Task: estimate the PBEsol+DMFT result for T′-lanthanum cuprate (La2CuO4) ((001) plane strained biaxially by +2%, remaining dimensions unchanged) (remark: doubtful: the run may have ended in a false, metastable or unconverged electronic or spin state).
Answer: electronic specific heat coefficient C$_{el}$/T 2.142 mJ/(mol K²)

Q: What does r2SCAN, harmonic, at constant volume give for YTaGe (P4/nmm, tetragonal)?
A: The r2SCAN harmonic phonon heat capacity at 298 K is 71.1 J/(mol K).

Q: What does DFT-r2SCAN give for V$_2$MnCo (P4/mmm, tetragonal)?
A: The E$_{hull}$ is 60 meV/atom, the cohesion energy is 4.46 eV atom⁻¹, the N(E$_F$) is 0.46 per eV per atom, the Sommerfeld constant without mass enhancement is 4.36 mJ/(mol K²) and the volumetric mass density is 7.52 g/cm³.

Q: What does PBEsol+DMFT give for Pd$_2$Sn$_3$ (P6$_3$/mmc, hexagonal)?
A: The electronic specific heat coefficient C$_{el}$/T is 3.925 mJ/(mol K²).

Task: estimate the DFT-r2SCAN result for CaScHf2N4 (Imma).
Answer: E$_{hull}$ 27 meV/atom, cohesion energy 6.69 eV atom⁻¹, N(E$_F$) 0.15 per eV per atom, Sommerfeld constant without mass enhancement 2.80 mJ/(mol K²), volumetric mass density 8.51 g/cm³ and heat of formation with spin-orbit effects included -1.935 eV atom⁻¹

Task: estimate the r2SCAN, quasi-harmonic to first order, at constant pressure, with the electrons' part, if any result for CaSi2O5 (P-1).
Answer: heat capacity at constant pressure at 300 K (r2SCAN) 128.8 J/(mol K)

Q: What does DFT-r2SCAN give for Ir2CoGa (Fm-3m)?
A: The E$_{hull}$ is 33 meV/atom, the cohesion energy is 5.64 eV atom⁻¹, the N(E$_F$) is 1.08 per eV per atom, the Sommerfeld constant without mass enhancement is 10.16 mJ/(mol K²), the volumetric mass density is 15.98 g/cm³ and the heat of formation with spin-orbit effects included is -0.168 eV atom⁻¹.

Task: estimate the DFT-r2SCAN result for Ti$_3$Co$_2$ (P4/mmm, tetragonal).
Answer: E$_{hull}$ 16 meV/atom, cohesion energy 5.01 eV atom⁻¹, N(E$_F$) 0.71 per eV per atom, Sommerfeld constant without mass enhancement 8.40 mJ/(mol K²) and volumetric mass density 6.17 g/cm³